rocksalt manganese monotelluride (#225) was studied in DFT (PBEsol) (remark: not the ground state), where its unit cell volume equals 179.4 Å³, its number of formula units Z equals 4 and its volume per atom equals 22.43 Å³.
Ni₂MnTe₃ (#194) was studied in rev-vdW-DF2, where its unit-cell volume (12 atoms) equals 233.4 Å³.
LiGaGe₂N₄ (#7) was studied in HSE06 hybrid DFT, where its unit cell volume (16 atoms) equals 175.4 Å³.
Within r2SCAN+rVV10, antifluorite Rb2S (Fm-3m) is found to have a unit-cell volume (Z = 4) of 457.8 Å³.
Within PET-MAD-S 1.6 (machine-learned potential), Hf₃NbCN₂ (#44) is found to have a unit cell volume (Z = 2) of 184.0 Å³.
LiLuPb (#186) was studied in r2SCAN meta-GGA, where its volume of the conventional unit cell equals 135.1 Å³ and its number of atoms in the cell equals 6.
Within PET-OMat-S (machine-learned potential), In3Ga2As5 (C2) is found to have a conventional cell volume (20 atoms) of 543.5 Å³.
TiNbMnRu (#216) was studied in r2SCAN meta-GGA, where its volume of the unit cell (Z = 4) equals 230.6 Å³.
VCo₂NiSi₅ (#156) was studied in DFT (PBEsol), where its unit cell volume equals 115.1 Å³ and its number of atoms in the cell equals 9.
WMoB₄ (#187) was studied in PET-OMat-S (machine-learned potential), where its unit cell volume equals 110.6 Å³ and its number of formula units Z equals 2.
LaAuGe (#186) was studied in MACE-MPA-0 (machine-learned potential), where its conventional cell volume equals 146.6 Å³ and its number of formula units Z equals 2.
InAlGaAs₃ (#20) was studied in PET-MAD-S 1.6 (machine-learned potential), where its cell volume (24 atoms) equals 590.8 Å³ and its volume per atom equals 24.62 Å³.
Within r2SCAN+rVV10, ThCo₂H₂ (#191) is found to have a cell volume V (Z = 1) of 54.82 Å³.
ordered Zr₀.₅Ti₀.₅O₂ (#119) was studied in SevenNet-0 (machine-learned potential), where its volume of the unit cell (12 atoms) equals 160.4 Å³.
SrSi₂O₅ (#2) was studied in r2SCAN+rVV10, where its conventional cell volume (32 atoms) equals 351.4 Å³.
ordered CuI₀.₂₅Cl₀.₇₅ (#215) was studied in DFT (PBEsol), where its volume of the conventional unit cell equals 164.5 Å³ and its number of atoms in the cell equals 8.
Within r2SCAN+rVV10, Hg₃ZnS₃Te (#160) is found to have a unit cell volume (hexagonal axes) of 623.0 Å³ and a number of formula units Z of 3.
Ge₄Sn₂SiC (#6) was studied in DFT-LDA, where its unit cell volume (8 atoms) equals 172.0 Å³.
Within HSEsol, LiAcSiS₄ (#40) is found to have a conventional cell volume (28 atoms) of 630.3 Å³.
Within rigid-ion Morse (force field), Sn2SiGeO8 (Pmmm) is found to have a unit cell volume of 250.6 Å³ and a number of formula units Z of 2.
MoAl (#129) was studied in PET-OMAD-S (machine-learned potential), where its unit cell volume (4 atoms) equals 60.00 Å³.
Within DFT (PBEsol), bismuth oxysulphide (#58) is found to have a unit-cell volume (Z = 2) of 173.8 Å³ and a volume per atom of 17.38 Å³.
InTaS₂ (#187) was studied in r2SCAN+rVV10, where its unit cell volume equals 79.96 Å³ and its number of formula units Z equals 1.
Within r2SCAN meta-GGA, Zn₂SbI (#122) is found to have a volume of the conventional unit cell (16 atoms) of 496.5 Å³.